Simulation summary

crystal  space group  theory  result
Dy2Na3Se6Sm  C2/m  r2SCAN+rVV10  electron mass (along b) 0.44 m_e; electron mass (along a) 0.44 m_e; electron mass (normal to the ab plane) 0.65 m_e
Cl3PZn3  Pm  r2SCAN+rVV10  electron mass (at 18° from [101]) 0.31 m_e; electron mass (along b) 0.33 m_e; electron mass (at 16° from [10−1]) 0.34 m_e
C12H15Br3  P-1  r2SCAN+rVV10  electron mass (at 13° from [1−11]) 2.0 m_e; electron mass (at 20° from [110]) 3.1 m_e; electron mass (at 15° from the normal to the ab plane) 5.0 m_e
C9H7ClN2  P-1  r2SCAN+rVV10  electron mass (at 6° from [1−1−1]) 1.8 m_e; electron mass (at 15° from a) 20 m_e; electron mass (at 22° from [01−1]) 36 m_e
BaHf15O31  P1  r²SCAN  electron mass (at 18° from a) 20 m_e; electron mass (at 5° from the normal to the ac plane) 22 m_e; electron mass (at 19° from c) 33 m_e
Li2MgSnCl6  R3  r²SCAN  electron mass (in the ab plane) 0.94 m_e; electron mass (along c) 2.9 m_e
Ca(PF6)F  P-1  r²SCAN  electron mass (at 38° from b) 0.59 m_e; electron mass (at 38° from the normal to the ab plane) 0.70 m_e; electron mass (at 5° from the normal to the bc plane) 0.76 m_e
AmLaO6Ra2  I4/m  r²SCAN  electron mass (in the ab plane) 16 m_e